compound, space group, method, result
LiY2Cu2, P4/mbm, HISS, cell volume 220.7 Å³; number of atoms in the cell 10; volume per atom 22.07 Å³
PbSi3, C2/m, hybrid DFT (HSE06), cell volume (Z = 4) 386.8 Å³; volume per atom 24.17 Å³